Calculated properties

crystal; symmetry; theory; result
monoclinic NbAmO4; P2/c, no. 13; r2SCAN meta-GGA; "E_hull 6 meV/atom; E_coh per atom 6.52 eV per atom; density ρ 8.52 g/cm3; formation energy per atom including spin-orbit coupling -3.199 eV per atom"
hexagonal AlNiY3S7; P6_3, no. 173; r2SCAN meta-GGA; "E_hull 4 meV/atom; E_coh per atom 5.29 eV per atom; density ρ 3.92 g/cm3"